Computed values

TbO(OH) (P21/m)
functional: r2SCAN
average Tb Bader charge: 2.19 e
average O Bader charge: -1.37 e
average H Bader charge: 0.55 e

palmierite-type Nb2Ba3O8, Hf at the Ba position (Hf(Ba)) (4-fold site), 1 of 6 replaced
functional: r2SCAN+D3(BJ)
net spin magnetisation per cell: 2 Bohr magnetons
maximum atom-resolved spin moment: 0.737 Bohr magnetons

Fddd InOF(100)/I-42d MgSiAs2(110)
functional: r2SCAN+rVV10 with HSE06 band edges
barrier height for holes going from InOF to MgSiAs2: -3.10 eV
barrier height for electrons going from MgSiAs2 to InOF: -1.72 eV

tetragonal Y2GeS (I-42d), in the unit cell of In2GeS
functional: BEEF-vdW
calculated energy band gap: 0.4 eV

tetragonal intermetallic CoZnIn2 (P42/mnm)
functional: r2SCAN
density ρ: 7.89 g/cc
ΔE vs. competing phases: 8 meV/atom
energy of cohesion: 2.79 eV atom⁻¹

Cd4BeSe2Te3 (Imm2)
functional: r2SCAN+rVV10
electron band mass: 0.12 m₀

Ca2IrGe2 (P4/mbm)
functional: r2SCAN
unscreened intraband plasma energy: 2.91 eV
lowest principal unscreened plasma frequency: 2.38 eV
lowest bulk plasmon energy: 15.18 eV
α_s (opaque sample): 56 %
luminous transmittance of a 10 nm thick film: 32 %
width of the hyperbolic frequency range: 0.00 eV

orthorhombic BiCdMgLi2Sb (Pmm2)
functional: r2SCAN
lowest zone-centre optic mode frequency (negative when imaginary): 50.80 cm-1

tetragonal KClF4 (potassium tetrafluorochlorate) (I4/mcm)
functional: r2SCAN
K/μ: 2.91
compressional wave velocity: 3.79 km s⁻¹
transverse elastic wave velocity v_t: 1.84 km s⁻¹
Debye-averaged speed of sound: 2.06 km s⁻¹
T_D: 241 K
minimum phonon thermal conductivity: 0.64 W/(m K)

Fr2KYCl6 (Fm-3m)
functional: PET-MAD-S 1.6 (machine-learned potential)
lowest zone-centre optic mode frequency (negative when imaginary): 11.76 cm-1

Pnma LaYO3(100) on P4/nmm ThOTe(001)
functional: r2SCAN+rVV10 with HSE06 band edges
barrier height for holes going from LaYO3 to ThOTe: -1.25 eV
barrier height for electrons going from ThOTe to LaYO3: 4.56 eV

monoclinic Li3WP2O8 (C2/m)
functional: r2SCAN+U
m_e* (DOS): 2.3 m₀
electron effective density of states (Nc) at 300 K: 8.6e+19 per cm³
energy of the next same-spin conduction band above the lowest conduction band: 0.21 eV
hole effective mass: 24 m₀
hole density-of-states effective mass: 15 m₀
hole effective density of states (Nv) at 300 K: 1.5e+21 per cm³

monoclinic Sr2PbSnSe4 (strontium lead tin selenide) (P2/m)
functional: r2SCAN+rVV10
m_e* (DOS): 0.29 m₀
electron effective density of states (Nc) at 300 K: 3.8e+18 per cm³
gap to the next-higher conduction band: 0.83 eV
hole effective mass: 0.43 m₀
hole density-of-states effective mass: 0.40 m₀
hole effective density of states (Nv) at 300 K: 6.2e+18 per cm³

cubic CaCu3Sn4O12 (calcium copper tin oxide) (Im-3)
functional: r2SCAN
copper 3d occupation number per atom: 9.2
occupied Cu 3d band centre relative to the VBM: -2.04 eV
tin 5s occupation number per atom: 0.6
occupied Sn 5s band centre relative to the VBM: -7.39 eV
tin 5p occupation number per atom: 0.9
occupied Sn 5p band centre relative to the VBM: -4.82 eV

rhombohedral TaW3O14N (R-3m)
functional: r2SCAN+U
modulus of rigidity (G): 101 GPa
elastic modulus: 243 GPa

rhombohedral Ba4HfS6 (barium hafnium sulfide) (R-3c)
functional: r2SCAN+rVV10
Ba-projected ⟨ω_ph⟩: 90 cm-1
Hf-projected ⟨ω_ph⟩: 114 cm-1
S-projected ⟨ω_ph⟩: 211 cm-1